Calculated properties

Task: estimate the r2SCAN+rVV10 result for rubidium rhodium telluride (RbRhTe₃) (space group P6₃/mmc).
Answer: unit cell volume 310.4 Å³ and number of atoms in the cell 10

Task: estimate the HSE06 result for In3AlP3As (space group Cm).
Answer: cell volume V 398.0 Å³ and number of atoms in the cell 16

Task: estimate the r2SCAN+SOC result for Lu₂NBi (space group P4/nmm).
Answer: cell volume V 173.4 Å³ and number of atoms in the cell 8

Task: estimate the HSE06 result for Ca4Zn2Cd2As3P (space group Pm).
Answer: volume of the conventional unit cell 290.5 Å³, number of formula units Z 1 and volume per atom 24.21 Å³

Q: What does rev-vdW-DF2 give for In₄N₂PSb (space group R3m)?
A: The volume of the conventional unit cell (hexagonal axes, Z = 3) is 526.7 Å³.

Q: What does PBEsol give for Sc₃Cd₂AgSn₃ intermetallic (space group Amm2)?
A: The unit-cell volume is 392.8 Å³ and the number of atoms in the cell is 18.

Q: What does LDA give for PtHg₂Zn₃ intermetallic (space group P4/mmm) (remark: doubtful: it relaxed to a cell whose proportions differ from the given one's by over 8%)?
A: The cell volume is 92.28 Å³ and the number of formula units Z is 1.

Task: estimate the r2SCAN+U+rVV10 result for RbNiCoCl6 (space group P312).
Answer: unit-cell volume 232.0 Å³ and number of atoms in the cell 9

Q: What does r2SCAN give for hafnium tungsten silicide (HfWSi) (space group Pnma)?
A: The volume of the conventional unit cell is 197.3 Å³, the number of formula units Z is 4 and the volume per atom is 16.44 Å³.

Task: estimate the r2SCAN result for CuSr₂AsF₂ (space group P6₃/mmc).
Answer: unit cell volume 233.2 Å³, number of atoms in the cell 12 and volume per atom 19.43 Å³

Task: estimate the GAM result for TiMo2Ru (space group I4/mmm).
Answer: conventional cell volume 243.6 Å³ and number of atoms in the cell 16

Task: estimate the r2SCAN result for Pd₄Ag₃ intermetallic (space group I4/mmm).
Answer: cell volume (Z = 2) 221.6 Å³